Calculated properties

interface between RuB2 and CdS(0001) by r²SCAN with HSE06 band edges (remark: this method failed its lab check) => electron Schottky barrier -0.18 eV, hole Schottky barrier 2.35 eV
hexagonal AuSn(10-10) on a trigonal La2O2S(0001) substrate by r²SCAN+rVV10 with HSE06 band edges (remark: this method failed a lab check: a barrier's change between two metals on one substrate) => electron Schottky barrier 1.77 eV, hole Schottky barrier 2.32 eV
amorphous Ta0.7Ca0.3O1.25N0.53 on top of 1L MoS2 by r²SCAN with hybrid band edges (remark: a learned potential made the glass; this method failed its lab check) => conduction band discontinuity (Ta0.7Ca0.3O1.25N0.53 minus MoS2) 1.425 eV, valence band discontinuity (barrier for holes from MoS2 into Ta0.7Ca0.3O1.25N0.53) 0.685 eV
Ti(0001) in contact with TeO2(101) by r²SCAN+rVV10 with HSE06 band edges (remark: the interface didn't stay intact) => electron Schottky barrier 1.83 eV
R-3m PtCoO2(11-20) on P63/mmc BaAgP(10-10) by r²SCAN+rVV10 with HSE06 band edges (remark: this method failed a lab check: a barrier's change between two metals on one substrate) => electron Schottky barrier 0.77 eV, hole Schottky barrier -0.04 eV
interface between Mg2Er and GaN(10-10) by r²SCAN with HSE06 band edges (remark: this method failed its lab check; 4f levels left out) => electron Schottky barrier 0.70 eV, hole Schottky barrier 2.46 eV
interface between YPt2 and diamond(110) by r²SCAN with HSE06 band edges (remark: this method failed its lab check) => electron Schottky barrier 4.09 eV, hole Schottky barrier 1.21 eV
amorphous Sm0.7Si0.3O1.65 on 4H-SiC by r²SCAN with hybrid band edges (remark: a learned potential made the glass; this method failed a lab check: barrier for electrons; 4f levels left out) => conduction band discontinuity (Sm0.7Si0.3O1.65 minus 4H-SiC) 0.65 eV
ScSi on InGaAs2(110) by r²SCAN with HSE06 band edges (remark: this method failed a lab check: a barrier's change between two contacts on one III–V crystal; this method failed a lab check: a barrier's change between two nitrides or other such compounds on Si or Ge) => electron Schottky barrier -0.16 eV, hole Schottky barrier 0.68 eV
Mo(110) contact to 1L MoSSe (S side down) by r²SCAN+rVV10 with HSE06 band edges (remark: this method failed a lab check: a barrier's change between two contacts, against spectra) => electron Schottky barrier 0.667 eV, hole Schottky barrier 1.281 eV
η′-Cu6Sn5(001) on a SiC(110) (F-43m) substrate by r²SCAN+rVV10 with HSE06 band edges (remark: this method failed a lab check: a barrier's change between two metals on one substrate) => electron Schottky barrier 0.748 eV, hole Schottky barrier 1.48 eV
face-centered cubic Ag(111) on a columbite MgNb2O6(010) substrate, fit 3 by r²SCAN+rVV10 with HSE06 band edges (remark: this method failed a lab check: a barrier's change between two metals on one substrate) => electron Schottky barrier 1.26 eV, hole Schottky barrier 3.92 eV
Bi(0001) in contact with GaPO4(01−12) by r²SCAN+rVV10 with HSE06 band edges => electron Schottky barrier 2.26 eV
Co(0001) contact to 1L HfSe2 by r²SCAN+rVV10 with HSE06 band edges (remark: this method failed a lab check: a barrier's change between two contacts, against spectra) => electron Schottky barrier 0.213 eV, hole Schottky barrier 0.923 eV
interface between PtBi2 and InAlP2(110) by r²SCAN with HSE06 band edges (remark: this method failed its lab check) => electron Schottky barrier 1.39 eV, hole Schottky barrier 0.85 eV
I41md NbP(001) on Pm-3m PbTiO3(110) by r²SCAN+rVV10 with HSE06 band edges (remark: this method failed a lab check: a barrier's change between two metals on one substrate) => electron Schottky barrier 0.192 eV, hole Schottky barrier 2.51 eV